compound & symmetry & theory & remark & result \\
\hline
CaMnTi(PO$_4$)$_3$ & Cc, #9 & r2SCAN+U & - & cell volume 920.2 Å³; number of formula units Z 4; volume per atom 12.78 Å³ \\
PtCu$_2$ & P$\bar{3}$m1, #164 & PBE & - & cell volume 40.32 Å³; number of atoms in the cell 3; volume per atom 13.44 Å³ \\
NbCr$_3$Al$_2$C$_2$ & P3m1, #156 & PBEsol & - & cell volume (Z = 1) 93.65 Å³ \\
NaReO$_4$ (sodium perrhenate) & I4$_1$/a, #88 & r2SCAN & - & cell volume 330.7 Å³; number of formula units Z 4 \\
Sc$_2$MgN & R$\bar{3}$m, #166 & r2SCAN & - & cell volume (hexagonal axes, 36 atoms) 636.5 Å³ \\
NbVW & P$\bar{3}$m1, #164 & r2SCAN+SOC & - & cell volume 93.97 Å³; number of atoms in the cell 6 \\
Sc2Bi2Sb2Se9 & Cm & rev-vdW-DF2 & - & cell volume 810.2 Å³; number of atoms in the cell 30 \\
KLiLa$_2$Br$_8$ & P2/m, #10 & r2SCAN+rVV10 & - & cell volume (12 atoms) 418.9 Å³; volume per atom 34.91 Å³ \\
Ti$_2$MoIrSi$_4$ & Pm, #6 & PET-MAD-S 1.6 (machine-learned potential) & - & cell volume 114.1 Å³; number of atoms in the cell 8; volume per atom 14.27 Å³ \\
HfPbSi$_2$CGe$_3$ & Cm, #8 & BEEF-vdW & - & cell volume (Z = 2) 346.2 Å³ \\
Cs$_3$CI$_2$ & R$\bar{3}$c, #167 & r2SCAN & - & cell volume (hexagonal axes, Z = 12) 3654 Å³; volume per atom 50.75 Å³ \\
MgO (magnesium oxide) & P3m1, #156 & vdW-DF-cx & - & cell volume (Z = 6) 149.0 Å³ \\
AgAlW2O8 & No. 13 & optB88-vdW & - & cell volume 283.1 Å³; number of atoms in the cell 24; volume per atom 11.80 Å³ \\
V$_5$Cu & P2/m, #10 & PET-OMAD-S (machine-learned potential) & - & cell volume (6 atoms) 76.05 Å³; volume per atom 12.68 Å³ \\
SrCa3O4 & Pm-3m & r2SCAN & - & cell volume 118.6 Å³; number of formula units Z 1 \\
Sc$_4$S$_3$O$_4$ & Amm2, #38 & SCAN+rVV10 & - & cell volume (22 atoms) 309.6 Å³ \\
CuTa$_2$O$_6$ (copper(II) tantalate) & P$\bar{1}$, #2 & MACE-MPA-0 (machine-learned potential) & not the ground state & cell volume (Z = 1) 116.0 Å³ \\
HfVAs & I4/mmm, #139 & r2SCAN & - & cell volume 195.7 Å³; number of atoms in the cell 12 \\
Li2CrF5 & C2/m & r2SCAN+U & - & cell volume (16 atoms) 179.2 Å³ \\
tetragonal barium carbide & I4/mmm, #139 & SCAN & - & cell volume (6 atoms) 137.9 Å³; volume per atom 22.98 Å³ \\
NaBa$_3$Pu$_2$O$_9$ & P1, #1 & r2SCAN+U & - & cell volume 242.2 Å³; number of formula units Z 1 \\
K2Hg2Te2Se & C2/m & r2SCAN+rVV10 & - & cell volume (Z = 2) 480.2 Å³ \\
V$_3$Co$_2$Ru$_4$Be$_3$ & P3m1, #156 & r2SCAN & - & cell volume (Z = 1) 137.9 Å³ \\
In4NPSbAs & I-4 & r2SCAN50 & - & cell volume (Z = 2) 387.4 Å³ \\
K2MnO2 & Ibam & r2SCAN & - & cell volume 341.6 Å³; number of formula units Z 4 \\
zinc-blende magnesium telluride & - & r2SCAN & - & cell volume 270.5 Å³; number of formula units Z 4 \\
SrMoF6 & R-3m & r2SCAN & - & cell volume (hexagonal axes, 24 atoms) 325.9 Å³ \\
RbSc2F7 & Cmmm & SevenNet-l3i5 (machine-learned potential) & - & cell volume 298.4 Å³; number of formula units Z 2 \\
Mg$_3$Rh$_5$B$_2$ & P4/mbm, #127 & r2SCAN & - & cell volume 260.0 Å³; number of atoms in the cell 20 \\
Mg$_3$ZnSe$_3$Te & Pmm2, #25 & SevenNet-0 (machine-learned potential) & - & cell volume (8 atoms) 221.4 Å³ \\
BaVF$_6$ & R$\bar{3}$, #148 & PBEsol & - & cell volume (hexagonal axes) 331.1 Å³; number of formula units Z 3 \\
SrCoF5 & P21/c & r2SCAN+U & - & cell volume 735.8 Å³; number of atoms in the cell 56; volume per atom 13.14 Å³ \\